According to PET-OMAD-S (machine-learned potential), monoclinic Pt$_{3}$NiSi$_{4}$ (Pm) has a volume of the unit cell of 113.1 Å³, a number of atoms in the cell of 8 and a volume per atom of 14.13 Å³.

According to DFT-r2SCAN, cubic TaW$_{2}$ (Fd$\bar{3}$m) has a volume of the unit cell (24 atoms) of 415.9 Å³ and a volume per atom of 17.33 Å³.

At the DFT-PBEsol level, trigonal PdPtTe$_{2}$ (P$\bar{3}$m1) shows a volume of the unit cell (Z = 1) of 85.81 Å³ and a volume per atom of 21.45 Å³.

According to PBEsol+D3(BJ), Ca3AsPO8 (R3m) has a volume of the unit cell (hexagonal axes) of 454.2 Å³ and a number of atoms in the cell of 39.

According to MACE-MPA-0 (machine-learned potential), orthorhombic La$_{2}$AlGa (Amm2) has a volume of the unit cell of 229.1 Å³ and a number of formula units Z of 2.

According to DFT-r2SCAN, cubic AgScIrPt (F$\bar{4}$3m) has a volume of the unit cell (16 atoms) of 262.7 Å³.

According to DFT-PBE, tetragonal Ta$_{5}$WB$_{4}$ (P4/m) has a volume of the unit cell of 125.1 Å³ and a number of formula units Z of 1.

At the DFT-r2SCAN level, tetragonal Hf$_{2}$AuAl (I4/mmm) shows a volume of the unit cell of 149.0 Å³, a number of formula units Z of 2 and a volume per atom of 18.62 Å³.